ZnTe (space group P63/mmc) / GGA-PBEsol / conventional cell volume (4 atoms) 91.43 Å³ / volume per atom 22.86 Å³
Ga₅P₄Sb (space group Cm, #8) / r2SCAN+D3(BJ) / conventional cell volume 428.9 Å³ / number of formula units Z 2
AuCrO₂ (space group P6₃/mmc, #194) / GGA-PBEsol (remark: not the ground state) / conventional cell volume (8 atoms) 94.00 Å³ / volume per atom 11.75 Å³
TeSe2 (space group C2/m) / rev-vdW-DF2 (remark: doubtful: it relaxed to a cell whose proportions differ from the given one's by over 8%) / conventional cell volume (Z = 2) 166.8 Å³ / volume per atom 27.80 Å³
Mg2GaSbN4 (space group Pmc21) / HSE / conventional cell volume 206.2 Å³ / number of atoms in the cell 16
TiWC (space group P3m1, #156) / r²SCAN / conventional cell volume 37.48 Å³ / number of atoms in the cell 3
LuTiN₂ (space group R-3m, #166) / r²SCAN / conventional cell volume (hexagonal axes, Z = 3) 134.5 Å³ / volume per atom 11.21 Å³
GaAlAs2 (space group R-3m) / PET-OMAD-S (machine-learned potential) / conventional cell volume (hexagonal axes) 221.1 Å³ / number of formula units Z 3 / volume per atom 18.43 Å³
BaSrSn₂Se₄ (space group P2/m, #10) / rev-vdW-DF2 / conventional cell volume 244.5 Å³ / number of formula units Z 1
V3Ru4Ge (space group R-3m) / r²SCAN / conventional cell volume (hexagonal axes) 320.6 Å³ / number of atoms in the cell 24
body-centered cubic Li / SCAN / conventional cell volume (2 atoms) 41.87 Å³ / volume per atom 20.93 Å³
Ta₇Ir (space group Im-3m, #229) / MS-B86bl / conventional cell volume (16 atoms) 273.4 Å³
LaCuGa₄ (space group Cmcm, #63) / r²SCAN / conventional cell volume (24 atoms) 451.2 Å³
LiSr₂AsO (space group P4/mmm, #123) / r2SCAN+rVV10 / conventional cell volume (Z = 1) 105.1 Å³
KGaTe₂ (space group I-42d, #122) / r2SCAN+rVV10 / conventional cell volume (16 atoms) 561.9 Å³
Mn15O28 (space group P-1) / r2SCAN+U / conventional cell volume 493.2 Å³ / number of formula units Z 1